Computed values

We ran r2SCAN on Re5WZr3 (#63) and found that its unit cell volume (72 atoms) is 1264 Å³.
When O5Ta2 (#65) is calculated with LDA, the unit cell volume is 188.9 Å³ and the number of formula units Z is 2.
When Pd3Pt8Rh (#1) is calculated with r2SCAN, the cell volume V (Z = 1) is 181.2 Å³.
We ran r2SCAN on Ga4InSb5 (#44) and found that its conventional cell volume is 601.0 Å³ and its number of formula units Z is 2.